First-principles data

PbGaF7 in No. 74 by r2SCAN+rVV10 → energy separation to the next conduction band at the CBM 1.20 eV, smallest energy separation to the next band among states near the valence band maximum 0.00 eV, minimum eigenvalue of the hole effective-mass tensor 14.81 mₑ, highest hole effective mass in any crystal direction 24.3 mₑ, splitting between the spin-up and spin-down valence band maxima 0.00 eV, splitting between the top two valence bands at the VBM 0.10 eV